{"compound": "LaCaBa", "space_group": "P4/nmm", "method": "r²SCAN", "volume of the conventional unit cell (Z = 2) [Å³]": 291.5}
{"compound": "MoTa2S2Se4", "space_group": "P3m1", "method": "rev-vdW-DF2", "volume of the unit cell [Å³]": 191.0, "number of formula units Z": 1, "volume per atom [Å³]": 21.23}
{"compound": "AuInTe2", "space_group": "P1", "method": "LDA", "unit-cell volume [Å³]": 229.6, "number of formula units Z": 2, "volume per atom [Å³]": 28.71}
{"compound": "Ga2CaP2", "space_group": "P2/m", "method": "r²SCAN", "conventional cell volume [Å³]": 418.6, "number of atoms in the cell": 20, "volume per atom [Å³]": 20.93}
{"compound": "CsH4I3", "space_group": "C2/m", "method": "r2SCAN+rVV10", "cell volume (16 atoms) [Å³]": 490.6, "volume per atom [Å³]": 30.66}
{"compound": "In5Ga2AlN8", "space_group": "P3m1", "method": "GGA-PBEsol", "cell volume [Å³]": 220.9, "number of formula units Z": 1, "volume per atom [Å³]": 13.80}
{"compound": "Y2CaSrTe4", "space_group": "P2/m", "method": "r2SCAN+rVV10", "cell volume V [Å³]": 249.7, "number of formula units Z": 1}
{"compound": "TiZrC2", "space_group": "Pmmn", "method": "PET-OMat-S (machine-learned potential)", "unit cell volume (8 atoms) [Å³]": 93.43, "volume per atom [Å³]": 11.68}
{"compound": "MgTl2Br4", "space_group": "I4/mmm", "method": "r2SCAN+rVV10", "unit cell volume [Å³]": 443.5, "number of formula units Z": 2}
{"compound": "AlGa3As3Sb", "space_group": "R3m", "method": "HSE", "cell volume (hexagonal axes) [Å³]": 585.9, "number of formula units Z": 3}
{"compound": "Ba2BiTaO6", "space_group": "C2/m", "method": "r²SCAN", "unit cell volume (20 atoms) [Å³]": 315.7}
{"compound": "Be2RbF5", "space_group": "C2", "method": "r²SCAN", "cell volume V (Z = 2) [Å³]": 224.6, "volume per atom [Å³]": 14.04}